Simulation summary

Compound	Space group	Theory	Vzz at the Zr nucleus [×10²¹ V/m²]	(Vxx − Vyy)/Vzz at the Zr site	abs(CQ) for Zr [MHz]	Highest zero-field quadrupole resonance frequency of the Zr nuclei [MHz]	Vzz at the Cu nucleus [×10²¹ V/m²]	(Vxx − Vyy)/Vzz at the Cu site
Zr₂Cu₂In	P4/mbm	r2SCAN meta-GGA	6.75	0.83	28.7	7.81	-2.25	0.94